Simulation summary

DFT (r2SCAN) predicts that the palladium silver antimonide Pd6AgSb (P4/mmm, #123) has an electric field gradient (EFG) Vzz at silver nuclei of -0.62 ×10²¹ V/m², a quadrupole asymmetry parameter for silver of 0.00, an electric field gradient (EFG) Vzz at antimony nuclei of 0.59 ×10²¹ V/m², a quadrupole asymmetry parameter for antimony of 0.00, a magnitude of the Sb quadrupole coupling constant of 7.79 MHz and a Sb NQR frequency ν_NQR (highest line) of 2.34 MHz.